1. cubic Sc2EuO4 [Fd-3m, cubic]: r2SCAN distance to the next valence band of its spin 0.00 eV
2. Cu2NiSn3S8 [R-3m]: r2SCAN distance to the next valence band of its spin 0.01 eV